First-principles data

We ran r²SCAN on Ta5Ga2As [#69] and found that its reflectance (450 nm) is 50 %, its reflectance (550 nm) is 53 %, its reflectance (633 nm) is 53 % and its reflectance (650 nm) is 54 %.
We ran r²SCAN on Al5Si [#8] and found that its reflectance (450 nm) is 93 %, its reflectance (550 nm) is 93 %, its reflectance (633 nm) is 93 % and its reflectance (650 nm) is 93 %.
When Lu5Sn3O [#193] is calculated with r²SCAN, the reflectance (450 nm) is 47 %, the reflectance (550 nm) is 46 %, the reflectance (633 nm) is 44 % and the reflectance (650 nm) is 43 %.
We ran r2SCAN+rVV10 on La4IrSe3 [#65] and found that its reflectance (450 nm) is 34 %, its reflectance (550 nm) is 23 %, its reflectance (633 nm) is 21 % and its reflectance (650 nm) is 21 %.
When Sc2NiIrAl4 [#38] is calculated with r²SCAN, the reflectance (450 nm) is 48 %, the reflectance (550 nm) is 51 %, the reflectance (633 nm) is 54 % and the reflectance (650 nm) is 55 %.
We ran r²SCAN on TbCu2Si2 [#139] and found that its reflectance (450 nm) is 48 %, its reflectance (550 nm) is 46 %, its reflectance (633 nm) is 54 % and its reflectance (650 nm) is 54 %.
We ran r²SCAN on Ag4Au8Si [#25] and found that its reflectance (450 nm) is 53 %, its reflectance (550 nm) is 81 %, its reflectance (633 nm) is 84 % and its reflectance (650 nm) is 84 %.
We ran r²SCAN on Pd3AuB [#12] and found that its reflectance (450 nm) is 49 %, its reflectance (550 nm) is 57 %, its reflectance (633 nm) is 62 % and its reflectance (650 nm) is 62 %.
When La2Bi2OS4F [#115] is calculated with r²SCAN, the reflectance (450 nm) is 29 %, the reflectance (550 nm) is 26 %, the reflectance (633 nm) is 19 % and the reflectance (650 nm) is 17 %.
When RhPtGe2 [#31] is calculated with r²SCAN, the reflectance (450 nm) is 52 %, the reflectance (550 nm) is 51 %, the reflectance (633 nm) is 50 % and the reflectance (650 nm) is 50 %.
When BaPtAgSb2 [#129] is calculated with r2SCAN+rVV10, the reflectance (450 nm) is 40 %, the reflectance (550 nm) is 34 %, the reflectance (633 nm) is 35 % and the reflectance (650 nm) is 38 %.
We ran r²SCAN on TiRuSb [#62] and found that its reflectance (450 nm) is 52 %, its reflectance (550 nm) is 55 %, its reflectance (633 nm) is 53 % and its reflectance (650 nm) is 53 %.
When La3BC3 [#63] is calculated with r²SCAN, the reflectance (450 nm) is 39 %, the reflectance (550 nm) is 37 %, the reflectance (633 nm) is 35 % and the reflectance (650 nm) is 36 %.
We ran r²SCAN on LaSc2 [P-3m1] and found that its reflectance (450 nm) is 66 %, its reflectance (550 nm) is 65 %, its reflectance (633 nm) is 66 % and its reflectance (650 nm) is 66 %.
When Sc3Ru2Si3 [#63] is calculated with r²SCAN, the reflectance (450 nm) is 46 %, the reflectance (550 nm) is 44 %, the reflectance (633 nm) is 44 % and the reflectance (650 nm) is 44 %.
When Y4AuAl3 [#123] is calculated with r²SCAN, the reflectance (450 nm) is 55 %, the reflectance (550 nm) is 59 %, the reflectance (633 nm) is 60 % and the reflectance (650 nm) is 60 %.
We ran r²SCAN on Y2Ru3Al [#166] and found that its reflectance (450 nm) is 56 %, its reflectance (550 nm) is 59 %, its reflectance (633 nm) is 60 % and its reflectance (650 nm) is 61 %.
We ran r²SCAN on Ni6Zn5Ga [#10] and found that its reflectance (450 nm) is 42 %, its reflectance (550 nm) is 56 %, its reflectance (633 nm) is 63 % and its reflectance (650 nm) is 63 %.
When SrPd2PtAs [#129] is calculated with r²SCAN, the reflectance (450 nm) is 43 %, the reflectance (550 nm) is 51 %, the reflectance (633 nm) is 51 % and the reflectance (650 nm) is 51 %.
When ordered Sr0.5Ca0.5Au5 [#47] is calculated with r²SCAN, the reflectance (450 nm) is 49 %, the reflectance (550 nm) is 59 %, the reflectance (633 nm) is 66 % and the reflectance (650 nm) is 64 %.
When Nb5Ir [#65] is calculated with r²SCAN, the reflectance (450 nm) is 58 %, the reflectance (550 nm) is 68 %, the reflectance (633 nm) is 70 % and the reflectance (650 nm) is 70 %.
When Ba3PdCu [P21/m] is calculated with r²SCAN, the reflectance (450 nm) is 38 %, the reflectance (550 nm) is 48 %, the reflectance (633 nm) is 52 % and the reflectance (650 nm) is 52 %.
When CaY2Ag2 [#127] is calculated with r²SCAN, the reflectance (450 nm) is 45 %, the reflectance (550 nm) is 60 %, the reflectance (633 nm) is 65 % and the reflectance (650 nm) is 65 %.
We ran r²SCAN on ZrTaAl [#74] and found that its reflectance (450 nm) is 52 %, its reflectance (550 nm) is 54 %, its reflectance (633 nm) is 55 % and its reflectance (650 nm) is 56 %.
When Au2Al2Sn [#194] is calculated with r²SCAN, the reflectance (450 nm) is 72 %, the reflectance (550 nm) is 64 %, the reflectance (633 nm) is 65 % and the reflectance (650 nm) is 65 %.
We ran r²SCAN on Ca2Rh4PdAs3 [#115] and found that its reflectance (450 nm) is 48 %, its reflectance (550 nm) is 50 %, its reflectance (633 nm) is 57 % and its reflectance (650 nm) is 58 %.
When Ca4Ir2Zn3 [#12] is calculated with r²SCAN, the reflectance (450 nm) is 43 %, the reflectance (550 nm) is 50 %, the reflectance (633 nm) is 51 % and the reflectance (650 nm) is 52 %.
We ran r²SCAN on V5WSi2 [P-4m2] and found that its reflectance (450 nm) is 58 %, its reflectance (550 nm) is 59 %, its reflectance (633 nm) is 58 % and its reflectance (650 nm) is 58 %.
We ran r²SCAN on Ti3AuC [#221] and found that its reflectance (450 nm) is 43 %, its reflectance (550 nm) is 53 %, its reflectance (633 nm) is 56 % and its reflectance (650 nm) is 55 %.
We ran r²SCAN on HfTaAs [#62] and found that its reflectance (450 nm) is 50 %, its reflectance (550 nm) is 53 %, its reflectance (633 nm) is 53 % and its reflectance (650 nm) is 53 %.
When LiScPtAl [F-43m] is calculated with r²SCAN, the reflectance (450 nm) is 49 %, the reflectance (550 nm) is 52 %, the reflectance (633 nm) is 36 % and the reflectance (650 nm) is 33 %.
When RhPd2Sb6 [P-31m] is calculated with r²SCAN, the reflectance (450 nm) is 64 %, the reflectance (550 nm) is 63 %, the reflectance (633 nm) is 62 % and the reflectance (650 nm) is 61 %.